Al2 Ba1 Ca1 O5 in Cm; rigid-ion Morse (force field); cell volume V: 452.5 Å³; number of atoms in the cell: 36
Br2 Cl1 Cs1 in P6_3/mmc; HSE06+D3; cell volume V (8 atoms): 256.7 Å³; volume per atom: 32.09 Å³
C1 La1 Si2 W2 in P4/mmm; r2SCAN; cell volume V (6 atoms): 98.24 Å³
Cu1 Ga1 Sb2 Te5 in P3m1; rVV10; cell volume V: 264.3 Å³; number of atoms in the cell: 9
Al1 Ca1 Ge1 O6 Y1 in Ibca; r2SCAN; cell volume V (160 atoms): 1915 Å³; volume per atom: 11.97 Å³
Fe1 Ir2 Sb2 in P-6m2; PBE; cell volume V (Z = 1): 88.10 Å³
ErPd2Si2 in I4/mmm; PET-OMat-S (machine-learned potential); cell volume V (10 atoms): 169.9 Å³
CeCoSiH in P4/nmm; r2SCAN; cell volume V: 116.0 Å³; number of atoms in the cell: 8; volume per atom: 14.50 Å³
Ni12 Sn3 Ti1 in P4/mmm; r2SCAN; cell volume V: 196.0 Å³; number of formula units Z: 1; volume per atom: 12.25 Å³
In4 S2 Se1 Te1 in Pm; rev-vdW-DF2; cell volume V: 240.4 Å³; number of formula units Z: 1
Cd1 Hg1 Te4 Zn2 in Cm; r2SCAN; cell volume V: 509.7 Å³; number of formula units Z: 2
In2 Li1 Na1 Se4 in I-4; MACE-MPA-0+D3(BJ) (machine-learned potential); cell volume V: 445.1 Å³; number of formula units Z: 2